DFT results

[r2SCAN] Ho3Rh3Ga8 in Immm: CIE L* = 77, a* (CIELAB colour) = 2, b* = 1, metric chroma C*ab = 2